GePN3 in P2_1, No. 4, T = 300 K by DFT-r2SCAN -> lattice thermal conductivity κL in the a direction 55 W m-1 K-1, κL,b 64 W m-1 K-1, c-axis lattice thermal conductivity 52 W m-1 K-1
ordered MnGa0.25Al0.75 in Pmmm, No. 47 by DFT-r2SCAN -> electron occupation of the 3d subshell per manganese atom 5.8, centroid of the occupied Mn 3d PDOS (EF = 0) -2.42 eV, electron occupation of the 4s subshell per gallium atom 1.1, centroid of the occupied Ga 4s PDOS (EF = 0) -7.30 eV, electron occupation of the 4p subshell per gallium atom 2.6, centroid of the occupied Ga 4p PDOS (EF = 0) -3.72 eV
CaAl2S4 in I4/m by DFT-PBEsol -> effective mass of electrons 0.31 mₑ
LaSi2 on diamond(110) by DFT-r2SCAN -> interfacial energy 3.43 J/m2
LaNiSn in Pnma, dilute Si solute by DFT-r2SCAN (remark: it replaces Sn; with a chemical potential of -0.92 eV for the replaced atom) -> heat of solution with respect to the pure elemental solute -0.94 eV
GeS in Cmcm, No. 63 by DFT (LDA) -> density of states within about 0.4 eV of the Fermi energy 0.082 states/eV per atom
AlSiP in R3m, No. 160 by DFT-r2SCAN -> bulk/shear modulus ratio 1.64, longitudinal wave velocity 8.41 km/s, transverse speed of sound 4.88 km/s, vm 5.42 km/s, Debye temperature TD 589 K, minimal lattice thermal conductivity (k_min) 1.3 W m-1 K-1
filled β-manganese Mo3Co2N by r2SCAN+SOC -> orbital contribution to the Mo magnetic moment with spins oriented along the a axis -0.002 Bohr magnetons, orbital contribution to the Co magnetic moment with spins oriented along the a axis 0.087 Bohr magnetons